With r²SCAN, we obtain for intermetallic FeNi4Cu2 (C2/m, #12) a magnetisation of 0.82 T and a spin polarisation at Fermi level of -64 %. With r²SCAN, we obtain for intermetallic Cu2RuGa (P4/mmm, #123) a magnetisation of 0.19 T and a spin polarisation at Fermi level of -30 %.